Calculated properties

| Crystal | Symmetry | Method | Remark | Result |
|---|---|---|---|---|
| Pd2NiSn | P4/mmm | HSEsol | - | unit cell volume 57.76 Å³; number of atoms in the cell 4 |
| GeSn | P63/mmc | PBEsol | doubtful: it relaxed to a cell whose proportions differ from the given one's by over 8% | unit cell volume 93.53 Å³; number of formula units Z 2 |
| AlNbO6Pb2 | Fm-3m | SOGGA | - | unit cell volume (40 atoms) 475.5 Å³ |
| TiMoMgC | P63mc | PBEsol | - | unit cell volume (8 atoms) 115.8 Å³; volume per atom 14.48 Å³ |
| Ba2CuHgO4 | P4/mmm | SevenNet-l3i5 (machine-learned potential) | - | unit cell volume 151.4 Å³; number of atoms in the cell 8 |
| BaGaSi | P-6m2 | PET-OMAD-S (machine-learned potential) | - | unit cell volume 77.34 Å³; number of formula units Z 1; volume per atom 25.78 Å³ |
| AuCoSn8 | C222 | PET-OMat-S (machine-learned potential) | - | unit cell volume 490.1 Å³; number of formula units Z 2 |
| Hf2N2Zr | R-3m | rev-vdW-DF2 | - | unit cell volume (hexagonal axes) 211.5 Å³; number of formula units Z 3; volume per atom 14.10 Å³ |
| Ag3Pt4W | I4/mmm | r²SCAN | - | unit cell volume 255.8 Å³; number of atoms in the cell 16; volume per atom 15.99 Å³ |
| CsCl-type thallium monoiodide | - | PBEsol | - | unit cell volume 70.40 Å³; number of formula units Z 1 |
| CHfNTi | P3m1 | PBEsol | - | unit cell volume (Z = 1) 43.08 Å³; volume per atom 10.77 Å³ |
| NaSr4O4F | I4/m | HSEsol | - | unit cell volume 324.2 Å³; number of formula units Z 2 |
| Cd6FNSiSn | F-43m | r2SCAN+SOC | - | unit cell volume 803.3 Å³; number of formula units Z 4; volume per atom 20.08 Å³ |
| NiB (nickel monoboride) | P21/m | PET-OMat-S (machine-learned potential) | - | unit cell volume (4 atoms) 32.10 Å³ |
| AlB2P3 | Cmcm | LDA | - | unit cell volume (Z = 4) 412.8 Å³ |
| Ag2CuO4Pt | P2/m | r²SCAN | - | unit cell volume (8 atoms) 105.1 Å³ |